Calculated properties

Compound  Symmetry  Theory  Shear modulus [GPa]  Young's modulus [GPa]
MgHgSeS  P3m1  r2SCAN+rVV10  15  41